First-principles data

At the vdW-DF level, tetragonal Pb3SnTe4 (P4/mmm) shows a unit cell volume of 301.6 Å³, a number of formula units Z of 1 and a volume per atom of 37.70 Å³.
At the DFT-PBE level, orthorhombic NaLaTi2O6 (Amm2) shows a unit cell volume of 239.4 Å³ and a number of atoms in the cell of 20.
At the r²SCAN+D3(BJ) level, monoclinic HfTaS2Se2 (P2/m) shows a unit cell volume of 132.3 Å³ and a number of formula units Z of 1.
At the GFN1-xTB (tight binding) level, CuAu-ordered Ga2PAs (P-4m2) shows a unit cell volume of 92.76 Å³ and a number of formula units Z of 1.